Within r2SCAN+rVV10, the (111) facet of C$_{28}$H$_{28}$CuN$_{14}$ (P-1) (outermost layer H, subsurface N (out of C$_2$HN$_2$), C, H (out of CH), C, HN$_2$, C (out of CH), CHN, H, H, H, C$_2$HN (out of C$_2$HN$_2$), CH, CH$_3$ and C$_2$H$_2$) is found to have a sphere-integrated magnetic moment of the topmost copper atoms of 0.60 μB.